r2SCAN+rVV10 gives Au2InTe4 in I41/amd a plasma frequency of 3.14 eV, a rms Fermi velocity of 5.92 ×10⁵ m/s, a resistivity times mean free path of 30.1 ×10⁻¹⁶ Ω m², a lowest plasma frequency of 1.28 eV, a highest plasma frequency of 3.73 eV and a resistivity times mean free path along best axis of 21.0 ×10⁻¹⁶ Ω m².

DFT-r2SCAN gives CuAu4Zn7 in P-1 an electrons per atom (filled shells, Cu 3d) of 9.8, a band centre from the Fermi level (filled shells, Cu 3d) of -3.20 eV, an electrons per atom (filled shells, Au 5d) of 9.8, a band centre from the Fermi level (filled shells, Au 5d) of -5.27 eV, an electrons per atom (filled shells, Zn 3d) of 10 and a band centre from the Fermi level (filled shells, Zn 3d) of -7.88 eV.

r2SCAN+U gives BaMgCo2F8 in P-1 a mean Bader charge (Ba) of 1.74 e, a mean Bader charge (Mg) of 1.80 e, a mean Bader charge (Co) of 1.52 e and a mean Bader charge (F) of -0.82 e.

DFT-r2SCAN gives Zr3RuO in Cmcm a mean Bader basin volume (Zr) of 15.4 Å³, a mean Bader basin volume (Ru) of 26.7 Å³ and a mean Bader basin volume (O) of 11.1 Å³.

DFT-HSE06 predicts that the strontium tantalum oxide SrTa4O11 in P6322 has a net magnetic moment of 0.00 μB per atom.

DFT-r2SCAN predicts that RbMnAtO6 in P312 has a mean Bader basin volume (Rb) of 27.2 Å³, a mean Bader basin volume (Mn) of 6.7 Å³, a mean Bader basin volume (At) of 12.0 Å³ and a mean Bader basin volume (O) of 15.8 Å³.

r2SCAN+rVV10 predicts that Rb3AgAu3 in Imm2 has a formation energy of -0.15 eV per atom.

DFT-PBEsol gives Lu4PAsBiSb in P2/m a density of states within about 0.2 eV of the Fermi level of 0.193 states/eV per atom, a shear modulus (Hill average) of 46.36 GPa, a Young's modulus (Hill average) of 115.9 GPa, a Poisson's ratio (Hill average) of 0.249, a longitudinal speed of sound in a polycrystal of 3.777 km/s and a transverse speed of sound in a polycrystal of 2.182 km/s.

r2SCAN + spin-orbit coupling gives ZnGa2SiAs4 in I-42m a undoped conductivity over relaxation time (600 K) of 4.2e-05 ×10¹⁸ per Ω m s and a undoped conductivity over relaxation time (900 K) of 0.0043 ×10¹⁸ per Ω m s.

DFT (LDA) predicts that the zirconium ruthenium cobalt germanide ZrRuCoGe in F-43m has a formation energy of -0.46 eV per atom.

Measurements on BaLa2S4 (Th3P4 type, I-43d) find a density of 5.09 g/cm³ (X-ray density). r2SCAN+rVV10 gives the barium lanthanum sulfide BaLa2S4 in I-42d an energy above hull of 0.0 meV/atom, a cohesive energy of 5.81 eV/atom and a density of 5.09 g/cm³.

r2SCAN+D3(BJ)+SOC predicts that a (11-20) slab of palladium telluride Pd2Te3 in R-3 (10.6-Å-thick slab) has a density of states within about 0.2 eV of the Fermi level of 0.463 states/eV per atom.

DFT-r2SCAN predicts that the calcium ruthenium germanide CaRu2Ge2 in I4/mmm has a highest mode slope of 2.8 cm-1/GPa, a highest mode Gruneisen parameter of 1.10, a least Gruneisen parameter of modes from 50 cm-1 of -0.1 and a bulk modulus of 112 GPa.

r2SCAN with HSE06 band edges gives Li on Mg's site in post-perovskite MgGeO3 in Cmcm (remark: further charges may be stable) a transition level above valence band (0/-1) of 1.34 eV and a transition level below conduction band (0/-1) of 3.39 eV.

DFT-HSE06 predicts that the sodium manganese bromide NaMn3Br8 in C2/m has a theoretical gap of one spin of 4.13 eV.

r2SCAN+rVV10 with HSE06 band edges gives Fm-3m silver(111) on I41/amd BaCu2O2(100) (remark: this method failed a lab check: a barrier's change between two metals on one substrate) an electron barrier of 1.30 eV and a hole barrier of 1.29 eV.

DFT-HSE06 gives the (1 1 -1) Cu2SiTe3 surface in Cc (terminated by 2 Cu, with Te beneath, from the bulk band edges) a surface ionization energy of 5.07 eV.

G0W0@PBE predicts that marcasite-type RuAs2 in Pnnm (using the r²SCAN-relaxed structure) has a theoretical least direct gap of 1.04 eV.

MACE-MPA-0 (machine-learned potential) gives Cu3Li in Pm-3m a volume of 12.2 Å³ per atom.

MACE-MPA-0 (machine-learned potential) predicts that Ba3La3As2PSe3 in Cm has a transverse speed of sound in a polycrystal of 2.400 km/s and an elastic Debye temperature of 247.3 K.

HISS gives LuAgSSe in R-3m (+3% equibiaxial strain in (11-20)) a theoretical band gap of 2.55 eV.

r2SCAN+rVV10 gives Y6GeAs2Te3 in C2/m an electrons per atom (filled shells, Y 4d) of 2.0, an electrons per atom (filled shells, Ge 4s) of 1.3, a band centre from the Fermi level (filled shells, Ge 4s) of -8.44 eV, an electrons per atom (filled shells, Ge 4p) of 3.3, a band centre from the Fermi level (filled shells, Ge 4p) of -1.96 eV and an electrons per atom (filled shells, As 4s) of 1.5.

DFT-r2SCAN predicts that the Y-Pd-Au compound Y2PdAu in P4/mmm has a states at Fermi level with spin-orbit coupling of 0.68 per eV per atom.

DFT-r2SCAN predicts that the Ti-V-Pt compound TiV2Pt in Ama2 has a log moment slope with log volume of 14.9 and a hydrostatic bulk modulus of 190 GPa.

DFT-r2SCAN gives the Ir-Ga-Al compound Ir2GaAl in P4/mmm a states at the Fermi level of 0.25 per eV per atom.

DFT-r2SCAN gives T2-phase Ta5GeB2 a colour CIELAB (L*) of 76, a colour CIELAB (a*) of 1, a colour CIELAB (b*) of 3 and a colour CIELAB (C*) of 3.

r2SCAN+rVV10 predicts that Ba7Bi2AsO2 in I4/mmm has a field gradient Vzz (Bi) of -11.0 ×10²¹ V/m², a field gradient's asymmetry (Bi) of 0.00, a quadrupole coupling size (Bi) of 112 MHz, a highest NQR line (Bi) of 18.7 MHz, a field gradient Vzz (As) of -2.54 ×10²¹ V/m² and a field gradient's asymmetry (As) of 0.00.

DFT-r2SCAN predicts that the barium tin fluoride Ba4Sn2F in I4/mmm has a states at the Fermi level of 0.56 per eV per atom.

DFT-PBEsol predicts that the aluminum indium telluride AlIn3Te4 in I422 has a volume of 29.1 Å³ per atom.

DFT-r2SCAN predicts that the Sr-Mg-Pt compound SrMgPt in Pnma has an absorption of a small sphere in water (400 to 700 nm) of 26 μm²/μm³ and an absorption of a small sphere in water (700 to 1350 nm) of 5.6 μm²/μm³.

DFT-r2SCAN gives a statistically disordered mixed crystal of Cu2Hg0.25Mn0.75GeS4 in Pmn21 a volume of 19.2 Å³ per atom.

DFT-r2SCAN predicts that the (110) surface of Pt3Ge in C2/m (ending in Pt2Ge over Pt) has a tensile surface stress averaged over directions of 3.8 N/m.